DFT results

Measurements on YMnO3 (hexagonal, P63cm) find a density of 5.14 g/cm³ (single crystal). Calculations on perovskite YMnO3 with r²SCAN+U yield a crystallographic density Dx of 5.60 g/cc and an energy relative to the most stable decomposition products of 7 meV per atom.